Computed values

compound, space group, system, method, number of unpaired electrons (q = +1), number of unpaired electrons (q = 0)
SbSiTe3, R-3, F on Te's site, r2SCAN+rVV10 with HSE06 band edges, 0.00, 1